formula & space group & method & ΔE_f [eV/atom] \\
\hline
Sn2InSr8 & C2/m & r²SCAN & -0.48 \\
ordered AgGa1.5Al0.5 & C2/m & r²SCAN & 0.07 \\
Cd2SiO4 & Fddd & r2SCANh & -2.09 \\
Ru2CoCuAl2 & P4/mmm & r²SCAN & -0.24 \\